{"formula": "Ga5 In3 S3 Se5", "sg": "P3m1", "xc": "r²SCAN+D3(BJ)", "volume of the conventional unit cell [Å³]": 402.9, "number of atoms in the cell": 16}
{"formula": "ScZn9Sb2", "sg": "P321", "xc": "r²SCAN+rVV10", "conventional cell volume [Å³]": 218.3, "number of atoms in the cell": 12}
{"formula": "ordered Na0.5Rb0.5O", "sg": "Imm2", "xc": "DFT-HSE06", "cell volume V (8 atoms) [Å³]": 156.7, "volume per atom [Å³]": 19.59}
{"formula": "Al3 Cu3 Pt2", "sg": "P-62m", "xc": "optB88-vdW", "unit cell volume [Å³]": 114.9, "number of formula units Z": 1, "volume per atom [Å³]": 14.36}
{"formula": "P1 Pd2", "sg": "Fm-3m", "xc": "DFT-PBEsol", "cell volume V (Z = 4) [Å³]": 180.2}
{"formula": "N3 Nb2 V1", "sg": "Amm2", "xc": "DFT-r2SCAN", "unit cell volume [Å³]": 121.4, "number of formula units Z": 2}
{"formula": "Bi1 S4 Te1", "sg": "C2", "xc": "r²SCAN+rVV10", "cell volume [Å³]": 596.9, "number of atoms in the cell": 24}
{"formula": "Be1 Co6 Si12", "sg": "Cm", "xc": "DFT-r2SCAN", "unit cell volume [Å³]": 464.7, "number of atoms in the cell": 38}
{"formula": "Nb2W2Mo", "sg": "C2/m", "xc": "PET-MAD-S 1.6 (machine-learned potential)", "cell volume V [Å³]": 167.0, "number of formula units Z": 2, "volume per atom [Å³]": 16.70}
{"formula": "Cs2PbF6", "sg": "P63mc", "xc": "DFT-r2SCAN", "conventional cell volume [Å³]": 374.0, "number of formula units Z": 2}
{"formula": "Cd1 Mg2 O8 V2", "sg": "P2_1/c", "xc": "DFT-r2SCAN", "volume of the unit cell (Z = 2) [Å³]": 374.1}
{"formula": "Br2 Co1 O2 Sr2", "sg": "I4/mmm", "xc": "r²SCAN+U+rVV10", "cell volume (14 atoms) [Å³]": 271.0}
{"formula": "rock-salt cadmium(II) telluride", "sg": "Fm-3m", "xc": "r²SCAN+rVV10", "unit-cell volume (8 atoms) [Å³]": 220.8}
{"formula": "HgB2C8N8", "sg": "P-3m1", "xc": "HSE06+D3", "unit cell volume [Å³]": 316.7, "number of formula units Z": 1, "volume per atom [Å³]": 16.67}
{"formula": "Ba4 Na2 O3", "sg": "C222", "xc": "DFT-r2SCAN", "conventional cell volume [Å³]": 702.0, "number of formula units Z": 2}
{"formula": "Ta10Ga5GeC2", "sg": "P1", "xc": "DFT-r2SCAN", "conventional cell volume [Å³]": 278.3, "number of atoms in the cell": 18}